Simulation summary

TlLaSe2 (#227) by r2SCAN+rVV10 -> electron band mass 0.74 m_0